In₂Ga₂SSe₃ in P3m1
functional: r2SCAN+D3(BJ)
volume of the unit cell: 209.3 Å³
number of formula units Z: 1

HgZn₂Se₃ in Cc
functional: Stillinger-Weber (force field)
cell volume: 586.3 Å³
number of atoms in the cell: 24
volume per atom: 24.43 Å³

Lu2H2OI2 in P3m1
functional: r2SCAN+D3
volume of the conventional unit cell: 132.4 Å³
number of formula units Z: 1
volume per atom: 18.92 Å³

SrYO₂Br in I4mm
functional: MACE-MPA-0 (machine-learned potential)
unit cell volume (10 atoms): 218.8 Å³
volume per atom: 21.88 Å³